{"formula": "KCaI3", "sg": "R-3", "xc": "GGA-PBEsol", "cell volume V (hexagonal axes) [Å³]": 1308, "number of atoms in the cell": 30}
{"formula": "Bi₂RuFeO₆", "sg": "#123", "xc": "SevenNet-0 (machine-learned potential)", "cell volume V (10 atoms) [Å³]": 124.8, "volume per atom [Å³]": 12.48}
{"formula": "TaN₂H₂", "sg": "#160", "xc": "r²SCAN+rVV10", "cell volume V (hexagonal axes, 15 atoms) [Å³]": 131.1, "volume per atom [Å³]": 8.740}
{"formula": "LaCu₄In", "sg": "#65", "xc": "GGA-PBEsol", "cell volume V (Z = 2) [Å³]": 203.3, "volume per atom [Å³]": 16.94}
{"formula": "Y₂AuAgSb₄", "sg": "#115", "xc": "GGA-PBEsol", "cell volume V [Å³]": 186.7, "number of formula units Z": 1, "volume per atom [Å³]": 23.34}
{"formula": "NaBaSrO₆Cl", "sg": "#216", "xc": "GGA-PBE", "cell volume V [Å³]": 515.2, "number of formula units Z": 4, "volume per atom [Å³]": 12.88}
{"formula": "NaCrVO₅", "sg": "#31", "xc": "PBE+U", "cell volume V (16 atoms) [Å³]": 213.0}
{"formula": "Hf₅CN₄", "sg": "#166", "xc": "PET-OMat-S (machine-learned potential)", "cell volume V (hexagonal axes, 30 atoms) [Å³]": 355.4}
{"formula": "cubic perovskite KTaO₃", "xc": "vdW-DF2", "cell volume V (5 atoms) [Å³]": 67.83}
{"formula": "sphalerite ZnSe", "xc": "PBE+D3", "cell volume V (Z = 4) [Å³]": 182.9, "volume per atom [Å³]": 22.86}
{"formula": "Cs₂HfO₃", "sg": "#12", "xc": "r²SCAN+rVV10", "cell volume V [Å³]": 445.4, "number of atoms in the cell": 24}
{"formula": "TaAuZn₂", "sg": "#225", "xc": "rSCAN", "cell volume V [Å³]": 249.1, "number of atoms in the cell": 16, "volume per atom [Å³]": 15.57}
{"formula": "HfWSe₄", "sg": "#12", "xc": "rVV10", "cell volume V (12 atoms) [Å³]": 279.4}
{"formula": "ThCr2Si2-type BaRu₂As₂", "xc": "optB86b-vdW", "cell volume V [Å³]": 211.3, "number of formula units Z": 2}
{"formula": "Sc₂RuCu", "sg": "#123", "xc": "r²SCAN", "cell volume V [Å³]": 66.16, "number of atoms in the cell": 4}
{"formula": "NaMn₃O₆", "sg": "#1", "xc": "r²SCAN", "cell volume V (20 atoms) [Å³]": 224.6}